First-principles data

DFT (r2SCAN) run on C12 Dy8 Rh5 in C2/m finished: mean Dy Bader volume = 15.0 Å³, mean Rh Bader volume = 20.0 Å³, mean C Bader volume = 11.9 Å³
r2SCAN+U run on Br5 K1 Pu1 in C2/c finished: mean K Bader volume = 23.3 Å³, mean Pu Bader volume = 19.5 Å³, mean Br Bader volume = 42.4 Å³
DFT (r2SCAN) run on C1 F1 Na3 O3 in R-3c finished: mean Na Bader volume = 8.0 Å³, mean C Bader volume = 3.4 Å³, mean O Bader volume = 15.5 Å³, mean F Bader volume = 15.6 Å³
DFT (r2SCAN) run on N3 S2 Se1 Y6 in C2/m finished: mean Y Bader volume = 14.4 Å³, mean N Bader volume = 17.4 Å³, mean Se Bader volume = 27.7 Å³, mean S Bader volume = 25.6 Å³
r2SCAN+rVV10 run on RbYZnCl6 in P-31c finished: mean Rb Bader volume = 28.8 Å³, mean Y Bader volume = 13.9 Å³, mean Zn Bader volume = 10.4 Å³, mean Cl Bader volume = 33.3 Å³
DFT (r2SCAN) run on Al2 Ni4 Sc3 in C2/m finished: mean Sc Bader volume = 11.4 Å³, mean Ni Bader volume = 21.1 Å³, mean Al Bader volume = 10.6 Å³
r2SCAN+U run on BiCu(PO4)2 in P21/m finished: mean Bi Bader volume = 16.0 Å³, mean Cu Bader volume = 10.7 Å³, mean P Bader volume = 2.8 Å³, mean O Bader volume = 15.2 Å³
DFT (r2SCAN) run on Al1 O9 P3 in P-3c1 finished: mean Al Bader volume = 3.1 Å³, mean P Bader volume = 2.8 Å³, mean O Bader volume = 15.8 Å³
r2SCAN+rVV10 run on C2H6N2S in P-1 finished: mean C Bader volume = 8.0 Å³, mean H Bader volume = 4.7 Å³, mean N Bader volume = 14.7 Å³, mean S Bader volume = 31.1 Å³
DFT (r2SCAN) run on Co1 Fe2 N1 Zn1 in P4/mmm finished: mean Fe Bader volume = 10.7 Å³, mean Co Bader volume = 11.0 Å³, mean Zn Bader volume = 13.1 Å³, mean N Bader volume = 8.1 Å³
DFT (r2SCAN) run on L12 HfPt3 in Pm-3m finished: mean Hf Bader volume = 11.4 Å³, mean Pt Bader volume = 17.6 Å³
DFT (r2SCAN) run on Ba2Au3Zn4In in P-4m2 finished: mean Ba Bader volume = 26.3 Å³, mean Au Bader volume = 28.5 Å³, mean Zn Bader volume = 17.3 Å³, mean In Bader volume = 24.7 Å³
DFT (r2SCAN) run on Cu1 Nd3 S7 Sn1 in P6_3 finished: mean Nd Bader volume = 19.0 Å³, mean Cu Bader volume = 13.7 Å³, mean Sn Bader volume = 16.5 Å³, mean S Bader volume = 26.7 Å³
r2SCAN+rVV10 run on C18H16N2S2 in P21/c finished: mean C Bader volume = 10.2 Å³, mean H Bader volume = 6.0 Å³, mean N Bader volume = 16.3 Å³, mean S Bader volume = 25.1 Å³
DFT (r2SCAN) run on Au2 Pd3 V1 in Cmmm finished: mean V Bader volume = 10.3 Å³, mean Pd Bader volume = 16.0 Å³, mean Au Bader volume = 17.7 Å³
DFT (r2SCAN) run on Rb2Lu2(Te4O10)(TeO3)2 in P-1 finished: mean Rb Bader volume = 28.4 Å³, mean Lu Bader volume = 12.0 Å³, mean Te Bader volume = 19.3 Å³, mean O Bader volume = 17.1 Å³
r2SCAN+rVV10 run on Au1 Se1 Tl1 in Pmma finished: mean Tl Bader volume = 28.3 Å³, mean Au Bader volume = 24.5 Å³, mean Se Bader volume = 28.9 Å³
DFT (r2SCAN) run on B1 Rh1 W1 in Cmcm finished: mean W Bader volume = 12.6 Å³, mean Rh Bader volume = 14.8 Å³, mean B Bader volume = 7.3 Å³
DFT (r2SCAN) run on Ca1 O4 P1 Rb1 in P2_1/m finished: mean Rb Bader volume = 26.5 Å³, mean Ca Bader volume = 12.1 Å³, mean P Bader volume = 2.8 Å³, mean O Bader volume = 17.2 Å³
DFT (r2SCAN) run on Co1 Ir1 Rh1 in P3m1 finished: mean Co Bader volume = 10.4 Å³, mean Rh Bader volume = 13.9 Å³, mean Ir Bader volume = 15.0 Å³
r2SCAN+rVV10 run on C13H14Co in Pc finished: mean Co Bader volume = 10.8 Å³, mean C Bader volume = 9.8 Å³, mean H Bader volume = 6.4 Å³
r2SCAN+rVV10 run on In3 Se4 Sn1 in I4/mmm finished: mean In Bader volume = 21.1 Å³, mean Sn Bader volume = 22.5 Å³, mean Se Bader volume = 29.2 Å³
DFT (r2SCAN) run on Ca2 O12 Ra3 Sr1 W2 in R3 finished: mean Ra Bader volume = 25.3 Å³, mean Sr Bader volume = 17.9 Å³, mean Ca Bader volume = 11.0 Å³, mean W Bader volume = 8.5 Å³, mean O Bader volume = 14.0 Å³
r2SCAN+rVV10 run on C15H17N3O2 in P2_1 finished: mean C Bader volume = 9.1 Å³, mean H Bader volume = 6.3 Å³, mean O Bader volume = 18.2 Å³, mean N Bader volume = 10.4 Å³
DFT (r2SCAN) run on BiAlTeO6 in P312 finished: mean Bi Bader volume = 17.8 Å³, mean Al Bader volume = 3.2 Å³, mean Te Bader volume = 8.4 Å³, mean O Bader volume = 13.8 Å³
DFT (r2SCAN) run on Au1 Sc2 in Pnma finished: mean Sc Bader volume = 12.7 Å³, mean Au Bader volume = 38.4 Å³
DFT (r2SCAN) run on Mn2 Rh3 Ti1 in P4/mmm finished: mean Ti Bader volume = 8.9 Å³, mean Mn Bader volume = 10.9 Å³, mean Rh Bader volume = 18.4 Å³
DFT (r2SCAN) run on Sr1 Y5 in Cm finished: mean Sr Bader volume = 25.0 Å³, mean Y Bader volume = 38.1 Å³
DFT (r2SCAN) run on Al3 Zn2 in C2/m finished: mean Zn Bader volume = 16.7 Å³, mean Al Bader volume = 15.0 Å³
DFT (r2SCAN) run on C3 F2 La6 in C2/m finished: mean La Bader volume = 25.5 Å³, mean C Bader volume = 18.9 Å³, mean F Bader volume = 13.9 Å³
DFT (r2SCAN) run on rock-salt TiC in Fm-3m finished: mean Ti Bader volume = 7.8 Å³, mean C Bader volume = 12.5 Å³
DFT (r2SCAN) run on Pd2 Rh1 V2 in I4/mmm finished: mean V Bader volume = 10.1 Å³, mean Rh Bader volume = 17.1 Å³, mean Pd Bader volume = 16.5 Å³